DFT results

La2Fe2O7 (space group Fd-3m), (331) surface, ending in 2 O over 2 O and La3FeO2; r²SCAN; work function 4.69 eV
Sn3AgRh4La2 (space group P-4m2, #115); r²SCAN; CIELAB lightness 78; CIELAB a* (+ red, − green) 1; CIELAB b* (+ yellow, − blue) 0.00; chroma in the CIE L*a*b* colour space 1
CuCo2As2O8 (space group P-1, #2); r2SCAN+U; bulk modulus 81 GPa
CuNi5Sc6 (space group Cmmm, #65); r²SCAN; single-crystal elastic constant C11 178 GPa; single-crystal elastic constant C12 78.0 GPa; single-crystal elastic constant C13 83.3 GPa; single-crystal elastic constant C22 178 GPa; single-crystal elastic constant C23 82.9 GPa; single-crystal elastic constant C33 174 GPa